Calculations on Zr2AgZn (P4/mmm) with r²SCAN yield a (ρλ)_max (worst transport axis) of 16.1 ×10⁻¹⁶ Ω m².
Calculations on HfTiN (P3m1) with r²SCAN yield a (ρλ)_max (worst transport axis) of 11.6 ×10⁻¹⁶ Ω m² and a degree of transport spin polarisation of 5 %.
With r²SCAN, we obtain for Ir4CaGe6 (I-42m) a (ρλ)_max (worst transport axis) of 179 ×10⁻¹⁶ Ω m².
With r²SCAN, we obtain for In4Au4La3 (Immm) a (ρλ)_max (worst transport axis) of 30.1 ×10⁻¹⁶ Ω m².
With r²SCAN, we obtain for Fe5Mn2Cr (I4/mmm) a (ρλ)_max (worst transport axis) of 12.2 ×10⁻¹⁶ Ω m² and a degree of transport spin polarisation of 28 %.
With r²SCAN, we obtain for InZn2Pd5 (I4/mmm) a (ρλ)_max (worst transport axis) of 14.9 ×10⁻¹⁶ Ω m².
With r²SCAN, we obtain for AuMo2Hf3 (P4/mmm) a (ρλ)_max (worst transport axis) of 19.7 ×10⁻¹⁶ Ω m².
With r²SCAN, we obtain for ZrTi2AuC (P4/mmm) a (ρλ)_max (worst transport axis) of 29.2 ×10⁻¹⁶ Ω m².